First-principles data

Within DFT (r2SCAN), YPdAs2 in P4/nmm is found to have a principal component of the electric field gradient at the yttrium site of -1.28 ×10²¹ V/m² and an EFG asymmetry (Y) of 0.00.
Within DFT (r2SCAN), NaCuPaS3 in Cmcm, no. 63 is found to have an electron effective mass m* of 5.10 mₑ.
Zn2SiO4 in I-42d (at 300 K) was studied in DFT (r2SCAN), where its third- to second-order force ratio F3/F2 in percent at classical thermal displacements equals 15, its percentage share of four-phonon interactions in the scattering of heat-conducting phonons equals 6 and its wave-like tunneling share of κL in percent equals 2.
Within DFT (r2SCAN), Zr2Pt3Au3 in R32, no. 155 is found to have an orbital-resolved DOS at EF for Zr 4d (eV⁻¹ per Zr atom) of 0.66, an orbital-resolved DOS at EF for Pt 5d (eV⁻¹ per Pt atom) of 0.29 and an orbital-resolved DOS at EF for Au 5d (eV⁻¹ per Au atom) of 0.093.
Ni3PdTe8 in C2/m, no. 12 was studied in r2SCAN+rVV10, where its density of states at the Fermi level with spin-orbit coupling equals 0.47 per eV per atom.
Co3P6O20 in C2221 was studied in r2SCAN+U shifted to the HSE06 gap, where its refractive index along the a axis at 589 nm equals 1.85, its RI at 589 nm (along b) equals 1.55 and its index of refraction along c at a wavelength of 589 nm equals 1.26.
Within DFT (r2SCAN), a self-trapped hole in Ca3SiO in Imma (remark: no self-trapped carrier was found) is found to have an EST of 0.00 eV.
InSnVF6 in P1, no. 1 was studied in r2SCAN+U+rVV10, where its principal component of the electric field gradient at the vanadium site equals -8.53 ×10²¹ V/m², its EFG asymmetry (V) equals 0.29, its magnitude of CQ(V) equals 10.7 MHz and its highest ν_NQR(V) equals 2.28 MHz.